Simulation summary

We ran r2SCAN meta-GGA on Ti6CuPd intermetallic [Pm-3] and found that its ΔHf is -0.2 eV/atom.